Calculated properties

[r2SCAN] monoclinic NdO₁₂P₄Rb (C2/c, #15) (remark: without LO-TO splitting): top optical phonon = 1350 cm⁻¹
[r²SCAN+rVV10] (Ta₂O₅)₀.₃₈₁(HfO₂)₀.₄₁₃(Al₂O₃)₀.₁₁₉(Nb₂O₅)₀.₀₈₇ glass (remark: a learned potential made the glass): harmonic heat capacity (500 K) = 0.384 J/(g K), harmonic heat capacity (600 K) = 0.399 J/(g K)
[r2SCAN] rhombohedral H₄Pu₂Se (R3̄m, #166): sizes of spin moments (with spin-orbit coupling, Pu) = 4.06 μB
[r²SCAN+rVV10] P-Cu₂MoS₄, at 600 K: frequency below which heat is carried in 100 nm grains (50%) = 61 cm-1, frequency below which heat is carried in 100 nm grains (90%) = 130 cm-1
[r²SCAN+rVV10 with HSE06 band edges] monolayer WSi2N4 on Ta2Se (remark: this method failed a lab check: a barrier's change between two contacts, against spectra): electron barrier = 0.887 eV, hole barrier = 1.81 eV
[HSE06 + spin-orbit coupling] Hf2Pt2GaSb (I-42d): undoped conductivity over relaxation time (a, 600 K) = 6.6e-05 ×10¹⁸ per Ω m s, undoped conductivity over relaxation time (a, 900 K) = 0.0062 ×10¹⁸ per Ω m s, undoped conductivity over relaxation time (c, 600 K) = 5.9e-05 ×10¹⁸ per Ω m s, undoped conductivity over relaxation time (c, 900 K) = 0.0054 ×10¹⁸ per Ω m s
[HSE06] 2H-AlN, silicon-for-aluminum substitution next to a silicon-for-aluminum substitution: metastable transition level above valence band (+2/+1) = 5.06 eV, metastable transition level below conduction band (+2/+1) = 0.54 eV, metastable transition level above valence band (+1/0) = 4.58 eV, metastable transition level below conduction band (+1/0) = 1.02 eV
[r2SCAN] triclinic GaNi₄Pt₂ (P1, #1): sizes of spin moments (with spin-orbit coupling, Pt) = 0.16 μB, net spin moment (with spin-orbit coupling) = 2.61 μB per formula unit
[r²SCAN+rVV10] tetragonal Ga₄MgMnSe₈ (P4̄, #81): isochoric specific heat at 298 K = 0.331 J/(g K)
[LDA] rhombohedral AlInPSb (R3m, #160): energy of formation = -0.20 eV per atom
[PET-OMAD-S (machine-learned potential)] hexagonal Ga₃Ge₂Mg₃Pt (P6̄2m, #189): energy of formation = -0.38 eV per atom
[r2SCAN] CdPdTeO6 (P-31c): quadrupole coupling size (O) = 8.79 MHz, highest NQR line (O) = 2.57 MHz
[HISS] cubic In₇Mg (Fm3̄m, #225) (remark: doubtful): density of states within about 0.4 eV of the Fermi level = 0.456 states/eV per atom
[r2SCAN] Ho8CoGa3 (P63mc): volume = 24.2 Å³ per atom
[r²SCAN + spin-orbit coupling] trigonal BaMg₂P₂ (P3̄m1, #164), electron carriers: highest power factor over relaxation time (300 K) = 15 ×10¹⁰ W/(m K² s), highest power factor over relaxation time (600 K) = 40 ×10¹⁰ W/(m K² s), highest power factor over relaxation time (900 K) = 66 ×10¹⁰ W/(m K² s)
[LDA] tetragonal Au₄GaSb₂Sn(100) surface (I4/mmm, #139), 14.0 Å film (remark: doubtful: it includes the strain energy of another functional's geometry): surface energy = 0.70 J/m²
[LDA] tetragonal Al₈AuGa₄La₂Pt (I4/mmm, #139): density of states within about 0.4 eV of the Fermi level = 0.246 states/eV per atom
[r2SCAN] tetragonal Fe₄Hf₃Ni₂Ti₃ (I4/mmm, #139): density = 9.942 g/cm³, mean distance to the nearest neighbour = 2.624 Å, lattice constant a = 4.286 Å, lattice constant c = 18.55 Å, mean distance from Hf to its 8 nearest neighbours = 2.642 Å, mean distance from Ti to its 8 nearest neighbours = 2.643 Å
[r²SCAN+rVV10] monoclinic Ba₆BrI₃S₂ (C2/m, #12): calculated band gap = 0.00 eV
[r2SCAN] hexagonal Cu₄Ni₂Zr₃ (P6̄2m, #189): field gradient Vzz (Zr) = -3.39 ×10²¹ V/m², field gradient's asymmetry (Zr) = 0.23, quadrupole coupling size (Zr) = 14.4 MHz, highest NQR line (Zr) = 4.28 MHz, field gradient Vzz (Ni) = 6.10 ×10²¹ V/m², field gradient's asymmetry (Ni) = 0.00
[PBEsol] tetragonal HfO₃Sr (I4/mcm, #140), tungsten-for-hafnium substitution, 1 in 6 (remark: doubtful: the moment doesn't fit the electron count, so bands are partly filled on this k-mesh): net spin moment of the cell = 1.875 μB, largest spin moment on one atom = 0.809 μB
[HSE06] monoclinic BiSe₂ (C2/m, #12): electronic permittivity = 14.6, refractive index = 3.82, birefringence = 0.532, reflectance below the gap = 0.343, electronic polarisability = 16.8 Å³ per formula unit
[HSE06] Ti3W2O12 (Pbcn): energy of formation = -2.62 eV per atom
[HSE06] 2H-MoS₂ (P6₃/mmc, #194), bromine-for-sulfur substitution: emission width at 300 K (hole capture at charge 0) = 0.25 eV
[r²SCAN+rVV10 with HSE06 band edges] Ca₄P₂O(110) (I4/mmm) on copper gallium sulfide (101) (I4̄2d): valence offset (film less substrate) = 1.08 eV, conduction offset (film less substrate) = 0.928 eV
[r2SCAN] trigonal KO₈S₂Sc (P3̄m1, #164): energy of formation = -2.20 eV per atom
[r2SCAN] spinel Lu₂MgS₄, at 300 K: frequency below which heat is carried (50%) = 37 cm-1, frequency below which heat is carried (90%) = 83 cm-1
[rVV10] trigonal Ga₃InS₂Te₂ (P3m1, #156), +1.12% shear strain between [1-100] and [11-20]: lowest optical phonon at the zone centre (negative if imaginary) = 19.59 cm⁻¹
[r2SCAN] hexagonal GeLi₂Zn (P6₃/mmc, #194): unscreened plasma energy of free electrons = 2.72 eV, least unscreened plasma energy over polarisations = 1.60 eV, lowest plasmon = 0.85 eV, width of clear window above plasmon = 0.00 eV, sunlight absorbed by an opaque piece = 61 %, daylight through a 10 nm film = 30 %
[HSE06+D3(BJ)] In2Ga2S3Se (R3m): volume = 23.3 Å³ per atom
[r²SCAN + spin-orbit coupling] tetragonal Co₅Ga₄Ge (P4/mmm, #123): spin magnetisation = 0.11 T
[r2SCAN] Rb3As2 (C2/c), neutral H interstitial, 30-atom cell: density of states within about 0.4 eV of the Fermi level = 0.745 states/eV per atom